Simulation summary

At the r²SCAN level, LiZn13 (space group No. 226) shows an electrons per atom (filled shells, Zn 3d) of 10 and a band centre from the Fermi level (filled shells, Zn 3d) of -7.78 eV.

According to r²SCAN, K3Na4Hg4 (space group No. 71) has an electrons per atom (filled shells, K 3p) of 6.0, a band centre from the Fermi level (filled shells, K 3p) of -15.65 eV, an electrons per atom (filled shells, Hg 5d) of 10 and a band centre from the Fermi level (filled shells, Hg 5d) of -7.60 eV.

At the r²SCAN level, ZrCrSi2 (space group No. 71) shows an electrons per atom (filled shells, Zr 4d) of 3.2, a band centre from the Fermi level (filled shells, Zr 4d) of -2.68 eV, an electrons per atom (filled shells, Cr 3d) of 5.3, a band centre from the Fermi level (filled shells, Cr 3d) of -2.15 eV, an electrons per atom (filled shells, Si 3p) of 2.8 and a band centre from the Fermi level (filled shells, Si 3p) of -3.62 eV.

According to r²SCAN, SrAl3 (space group No. 194) has an electrons per atom (filled shells, Al 3p) of 2.3 and a band centre from the Fermi level (filled shells, Al 3p) of -2.59 eV.

At the r²SCAN level, LaMnGe2 (space group P21/m) shows an electrons per atom (filled shells, La 5d) of 2.1, a band centre from the Fermi level (filled shells, La 5d) of -2.60 eV, an electrons per atom (filled shells, La 4f) of 0.2, a band centre from the Fermi level (filled shells, La 4f) of -1.68 eV, an electrons per atom (filled shells, Mn 3d) of 5.6 and a band centre from the Fermi level (filled shells, Mn 3d) of -3.17 eV.

At the r2SCAN+rVV10 level, La4ThP5 (space group No. 87) shows an electrons per atom (filled shells, La 5d) of 2.0, an electrons per atom (filled shells, La 4f) of 0.2, a band centre from the Fermi level (filled shells, La 4f) of -2.00 eV, an electrons per atom (filled shells, Th 6d) of 2.5, an electrons per atom (filled shells, Th 5f) of 0.5 and a band centre from the Fermi level (filled shells, Th 5f) of -1.95 eV.

According to r2SCAN+rVV10, LaIn4SnS8 (space group No. 160) has an electrons per atom (filled shells, La 5d) of 1.5, an electrons per atom (filled shells, La 4f) of 0.2, a band centre from the Fermi level (filled shells, La 4f) of -2.78 eV, an electrons per atom (filled shells, In 5s) of 1.0, a band centre from the Fermi level (filled shells, In 5s) of -6.79 eV and an electrons per atom (filled shells, In 5p) of 1.5.

At the r2SCAN+rVV10 level, Tl2CuHgCl5 (space group No. 36) shows an electrons per atom (filled shells, Tl 6s) of 1.9, a band centre from the valence band top (filled shells, Tl 6s) of -4.49 eV, an electrons per atom (filled shells, Tl 6p) of 0.8, an electrons per atom (filled shells, Cu 3d) of 9.8, a band centre from the valence band top (filled shells, Cu 3d) of -0.73 eV and an electrons per atom (filled shells, Hg 5d) of 10.

According to r²SCAN, Ca4Pt (space group No. 221) has an electrons per atom (filled shells, Pt 5d) of 9.6 and a band centre from the Fermi level (filled shells, Pt 5d) of -3.20 eV.

At the r²SCAN level, Ca5CdPb3 (space group No. 193) shows an electrons per atom (filled shells, Cd 4d) of 10, a band centre from the Fermi level (filled shells, Cd 4d) of -9.09 eV, an electrons per atom (filled shells, Pb 6s) of 1.8, a band centre from the Fermi level (filled shells, Pb 6s) of -8.30 eV, an electrons per atom (filled shells, Pb 6p) of 4.1 and a band centre from the Fermi level (filled shells, Pb 6p) of -1.36 eV.

At the r2SCAN+U+rVV10 level, NaIn2CrCl6 (space group No. 14) shows an electrons per atom (filled shells, In 5s) of 1.9, a band centre from the valence band top (filled shells, In 5s) of -1.77 eV, an electrons per atom (filled shells, In 5p) of 0.7, an electrons per atom (filled shells, Cr 3d) of 4.4, a band centre from the valence band top (filled shells, Cr 3d) of -3.05 eV and an electrons per atom (filled shells, Cl 3p) of 5.5.

According to r2SCAN+rVV10, CsKWS4 (space group No. 11) has an electrons per atom (filled shells, Cs 5p) of 6.0, a band centre from the valence band top (filled shells, Cs 5p) of -7.29 eV, an electrons per atom (filled shells, K 3p) of 6.0, a band centre from the valence band top (filled shells, K 3p) of -12.78 eV, an electrons per atom (filled shells, W 5d) of 4.6 and an electrons per atom (filled shells, S 3p) of 4.7.

According to r2SCAN+rVV10, Y6Sn2TeSe3 (space group No. 12) has an electrons per atom (filled shells, Y 4d) of 2.1, a band centre from the Fermi level (filled shells, Y 4d) of -3.12 eV, an electrons per atom (filled shells, Sn 5s) of 1.3, a band centre from the Fermi level (filled shells, Sn 5s) of -7.47 eV, an electrons per atom (filled shells, Sn 5p) of 3.2 and a band centre from the Fermi level (filled shells, Sn 5p) of -1.81 eV.

According to r²SCAN, MnPd2Au5 (space group No. 55) has an electrons per atom (filled shells, Mn 3d) of 5.4, a band centre from the Fermi level (filled shells, Mn 3d) of -3.39 eV, an electrons per atom (filled shells, Pd 4d) of 9.5, a band centre from the Fermi level (filled shells, Pd 4d) of -2.37 eV, an electrons per atom (filled shells, Au 5d) of 9.7 and a band centre from the Fermi level (filled shells, Au 5d) of -4.31 eV.

At the r²SCAN level, MgHfNiPt (space group No. 216) shows an electrons per atom (filled shells, Hf 5d) of 3.3, a band centre from the Fermi level (filled shells, Hf 5d) of -2.98 eV, an electrons per atom (filled shells, Ni 3d) of 8.9, a band centre from the Fermi level (filled shells, Ni 3d) of -1.95 eV, an electrons per atom (filled shells, Pt 5d) of 9.0 and a band centre from the Fermi level (filled shells, Pt 5d) of -4.20 eV.

At the r²SCAN level, SmPd2Si2 (space group No. 139) shows an electrons per atom (filled shells, Sm 5d) of 2.2, a band centre from the Fermi level (filled shells, Sm 5d) of -2.56 eV, an electrons per atom (filled shells, Pd 4d) of 9.3, a band centre from the Fermi level (filled shells, Pd 4d) of -3.84 eV, an electrons per atom (filled shells, Si 3p) of 2.9 and a band centre from the Fermi level (filled shells, Si 3p) of -3.51 eV.

According to r²SCAN, RaAm(PO4)2 (space group No. 15) has an electrons per atom (filled shells, Am 6d) of 1.3, a band centre from the valence band top (filled shells, Am 6d) of -4.05 eV, an electrons per atom (filled shells, Am 5f) of 5.8, a band centre from the valence band top (filled shells, Am 5f) of -1.26 eV, an electrons per atom (filled shells, P 3p) of 1.0 and a band centre from the valence band top (filled shells, P 3p) of -5.14 eV.

According to r²SCAN, La2VPt3Si4 (space group No. 115) has an electrons per atom (filled shells, Pt 5d) of 8.9, a band centre from the Fermi level (filled shells, Pt 5d) of -4.23 eV, an electrons per atom (filled shells, Si 3p) of 2.9 and a band centre from the Fermi level (filled shells, Si 3p) of -3.55 eV.

According to r2SCAN+U, Li2V6O15 (space group No. 12) has an electrons per atom (filled shells, V 3d) of 2.9, a band centre from the Fermi level (filled shells, V 3d) of -5.19 eV, an electrons per atom (filled shells, O 2p) of 4.8 and a band centre from the Fermi level (filled shells, O 2p) of -4.60 eV.

According to r²SCAN, MnNi2Pt9 (space group P4/mmm) has an electrons per atom (filled shells, Mn 3d) of 5.5, a band centre from the Fermi level (filled shells, Mn 3d) of -2.91 eV, an electrons per atom (filled shells, Ni 3d) of 8.7, a band centre from the Fermi level (filled shells, Ni 3d) of -1.99 eV, an electrons per atom (filled shells, Pt 5d) of 9.0 and a band centre from the Fermi level (filled shells, Pt 5d) of -3.59 eV.

According to r²SCAN, Na2YMoO4(PO4) (space group Ibca) has an electrons per atom (filled shells, Y 4d) of 1.1, a band centre from the valence band top (filled shells, Y 4d) of -2.85 eV, an electrons per atom (filled shells, Mo 4d) of 3.4, a band centre from the valence band top (filled shells, Mo 4d) of -3.23 eV, an electrons per atom (filled shells, P 3p) of 1.0 and a band centre from the valence band top (filled shells, P 3p) of -4.66 eV.

At the r²SCAN level, LaEuGa3O7 (space group No. 35) shows an electrons per atom (filled shells, La 5d) of 1.0, a band centre from the Fermi level (filled shells, La 5d) of -6.33 eV, an electrons per atom (filled shells, La 4f) of 0.2, a band centre from the Fermi level (filled shells, La 4f) of -5.54 eV, an electrons per atom (filled shells, Eu 5d) of 0.8 and a band centre from the Fermi level (filled shells, Eu 5d) of -6.07 eV.

At the r²SCAN level, Sr2Ag3GaSn4 (space group No. 115) shows an electrons per atom (filled shells, Sn 5s) of 1.5, a band centre from the Fermi level (filled shells, Sn 5s) of -7.39 eV, an electrons per atom (filled shells, Sn 5p) of 3.2 and a band centre from the Fermi level (filled shells, Sn 5p) of -2.67 eV.

According to r²SCAN, NiRhZnGe (space group No. 119) has an electrons per atom (filled shells, Ge 4s) of 1.5, a band centre from the Fermi level (filled shells, Ge 4s) of -10.15 eV, an electrons per atom (filled shells, Ge 4p) of 3.2 and a band centre from the Fermi level (filled shells, Ge 4p) of -4.93 eV.